Calculated properties

At the r2SCAN level, HfBe2 [P6/mmm] shows an EFG Vzz (Hf) of -25.6 ×10²¹ V/m², a Hf quadrupolar asymmetry parameter ηQ of 0.00, a magnitude of e²qQ/h at the Hf site of 2082 MHz, a maximum hafnium nuclear quadrupole resonance (NQR) frequency of 446 MHz, an EFG Vzz (Be) of 0.43 ×10²¹ V/m² and a Be quadrupolar asymmetry parameter ηQ of 0.00.